With PBE, we obtain for KAgIn₂Se₄ [#82] a volume of the unit cell (16 atoms) of 514.8 Å³. With r2SCAN, we obtain for Sr₂TiSiO₆ [#19] a unit cell volume of 568.4 Å³ and a number of atoms in the cell of 40.